* HfSeS2 (Pm): HSE06+D3 computed least direct gap 1.56 eV, density 6.51 g/cm³, energy above competing phases 34 meV/atom
* vacancy-ordered double perovskite cesium tin(IV) bromide: HSEsol computed least direct gap 2.52 eV, density 4.52 g/cm³, energy above competing phases -72 meV/atom